Simulation summary

Crystal & Space group & Method & Result \\
\hline
iron rhodium oxide (FeRh$_{15}$O$_{24}$) & P1 & r²SCAN+U & volume of the conventional unit cell 405.6 Å³; number of atoms in the cell 40 \\
hafnium tantalum oxide (HfTa$_{3}$O$_{8}$) & R$\bar{3}$ & SevenNet-0 (machine-learned potential) & volume of the conventional unit cell (hexagonal axes, 36 atoms) 405.8 Å³ \\
magnesium zirconium nitride (MgZrN$_{2}$) & I4$_{1}$/amd & r2SCAN & volume of the conventional unit cell 182.9 Å³; number of formula units Z 4 \\
BiAlCl6 & R-3 & PBEsol & volume of the conventional unit cell (hexagonal axes, Z = 3) 577.0 Å³ \\
intermetallic AuInGa$_{3}$ & P2$_{1}$/m & r2SCAN & volume of the conventional unit cell (10 atoms) 203.7 Å³ \\
Na$_{7}$S$_{13}$Sb$_{6}$ & P$\bar{1}$ & r²SCAN+rVV10 & volume of the conventional unit cell 586.8 Å³; number of formula units Z 1; volume per atom 22.57 Å³ \\
scandium zinc aluminum oxide (ScZn$_{3}$AlO$_{6}$) & R3m & rigid-ion Morse (force field) & volume of the conventional unit cell (hexagonal axes) 363.2 Å³; number of atoms in the cell 33 \\
cesium sodium indium iodide (Cs$_{2}$NaInI$_{4}$) & P2/m & AM05 & volume of the conventional unit cell (Z = 1) 383.9 Å³; volume per atom 47.99 Å³ \\
Au3Sn & Fm-3m & HSE06 & volume of the conventional unit cell (Z = 4) 306.9 Å³; volume per atom 19.18 Å³ \\
GeMg$_{2}$Te$_{4}$ & I$\bar{4}$2m & HSE06 & volume of the conventional unit cell 493.2 Å³; number of formula units Z 2 \\
cesium potassium sulfide (Cs$_{3}$KS$_{4}$) & Immm & r²SCAN+rVV10 & volume of the conventional unit cell (16 atoms) 586.6 Å³ \\
BiSbTe$_{3}$ & Pnma & PBEsol & volume of the conventional unit cell (Z = 4) 650.8 Å³; volume per atom 32.54 Å³ \\
mercury indium bromide (HgIn$_{5}$Br$_{6}$) & C2/m & r²SCAN+rVV10 & volume of the conventional unit cell 764.9 Å³; number of formula units Z 2 \\
Br$_{4}$Cs$_{2}$I$_{2}$Pd & I4/mmm & PET-MAD-S 1.6 (machine-learned potential) & volume of the conventional unit cell 662.0 Å³; number of atoms in the cell 18; volume per atom 36.78 Å³ \\
Br$_{4}$Hf$_{2}$N$_{4}$TiZr & Fmm2 & r²SCAN+D3(BJ) & volume of the conventional unit cell 979.4 Å³; number of formula units Z 4 \\
intermetallic Rh$_{5}$In$_{4}$Al & P2/m & r2SCAN & volume of the conventional unit cell 158.6 Å³; number of formula units Z 1 \\
hafnium scandium cobalt antimonide (Hf$_{3}$Sc$_{3}$CoSb$_{2}$) & P$\bar{6}$2m & PBEsol & volume of the conventional unit cell (9 atoms) 185.2 Å³ \\
high quartz (O$_{2}$Si) & - & MACE-MPA-0 (machine-learned potential) & volume of the conventional unit cell 125.9 Å³; number of formula units Z 3 \\
Sc4Co & I4/m & MACE-MPA-0 (machine-learned potential) & volume of the conventional unit cell (Z = 2) 209.1 Å³; volume per atom 20.91 Å³ \\
K$_{3}$O$_{7}$P$_{2}$Rb & C222$_{1}$ & r2SCAN & volume of the conventional unit cell (Z = 4) 894.4 Å³; volume per atom 17.20 Å³ \\
Ba$_{3}$H$_{6}$ORu & P4/mbm & r2SCAN & volume of the conventional unit cell (Z = 2) 320.1 Å³; volume per atom 14.55 Å³ \\
scandium cadmium aluminum oxide (ScCd$_{3}$AlO$_{6}$) & R3m & MACE-MPA-0 (machine-learned potential) & volume of the conventional unit cell (hexagonal axes, Z = 3) 454.4 Å³ \\
tungsten sulfide (WS$_{2}$) & P4$_{2}$/mnm & LDA & volume of the conventional unit cell 106.6 Å³; number of atoms in the cell 6 \\
intermetallic ZrIr$_{2}$In & Pmmm & PBEsol & volume of the conventional unit cell 67.77 Å³; number of formula units Z 1 \\